First-principles data

According to r2SCAN with HSE06 band edges, La on Sr's site in Sr6Y2Ga4O15 (C2) (site 2b at 0 0.94 0.5, in the growth that favours it most) (remark: further charges may be stable) has a formation energy with Fermi level in mid gap of -0.88 eV.
According to SevenNet-0 (machine-learned potential), Mg3HgS3Te (Pmm2) has a volume of 26.4 Å³ per atom.
According to DFT-r2SCAN, Nb2O5 (P1) has a hole mass (along a) of 3.4 m_e.
At the r2SCAN+SOC level, CuTiPS5 (P-1) shows a valence spin splitting of 0.00 meV, a valence spin splitting coefficient α of 0.00 eV Å, a conduction spin splitting of 0.00 meV and a conduction spin splitting coefficient α of 0.00 eV Å.
According to DD-RSH-CAM, a Ga antisite on the S site (Ga_{S}) in CaGa2S4 (Fddd) (site 32h at 0.0 0.34 0.5) (remark: further charges may be stable) has a transition level above valence band (-1/-2) of 3.51 eV, a transition level below conduction band (-1/-2) of 1.18 eV, a transition level above valence band (-2/-3) of 4.37 eV and a transition level below conduction band (-2/-3) of 0.32 eV.
According to r2SCAN+rVV10, chalcopyrite CdSnSb2 (at 300 K) has a frequency below which heat is carried in 100 nm grains (50%) of 38 cm-1 and a frequency below which heat is carried in 100 nm grains (90%) of 96 cm-1.
At the DFT-r2SCAN level, Mg15In4Ga (P4/mmm) shows a shear modulus of 23.6 GPa, a Young's modulus of 60.2 GPa, a Poisson ratio of 0.28, a density of 3.40 g/cm³, a hydrostatic bulk modulus of 44.9 GPa and a universal anisotropy index of 0.07.
At the r2SCAN+rVV10 level, BaCaZnBi2 (Cmc21) (at 300 K) shows a median free path (heat carriers) of 19 nm, a median speed (heat carriers) of 1.5 km/s and a median lifetime (heat carriers) of 12 ps.